Simulation summary

Ac$_{3}$Ga$_{6}$O$_{14}$ in No. 150 was studied in DFT (r2SCAN), where its magnetic moment equals 1.00 μB/formula unit.
Nd$_{2}$CN$_{2}$O$_{2}$ in No. 164 was studied in PBEsol+SOC (remark: other calculations of this phase find no net moment), where its total spin moment equals 5.91 μB/formula unit.
Within hybrid DFT (HSE06), kyawthuite (bismuth antimonate) is found to have a net moment per formula unit of 0.00 μB.
VWO$_{5}$ in No. 31 was studied in r2SCAN+U (remark: the magnetic order is undecided), where its total magnetic moment equals 1.00 μB/formula unit.
Within r2SCAN+U, Li$_{3}$Fe$_{5}$Mo$_{2}$O$_{10}$ in No. 2 is found to have a net moment of 0.00 μB/formula unit.
lanthanum oxyfluoride in No. 131 was studied in hybrid DFT (HSE06), where its magnetic moment equals 0.00 μB per formula unit.
Ba2NbVO6 in I4/mmm was studied in DFT (r2SCAN), where its magnetic moment per formula unit equals 0.00 μB.
Within DFT (r2SCAN), ZrRuB$_{2}$ in No. 62 is found to have a total magnetic moment of 0.00 μB per formula unit.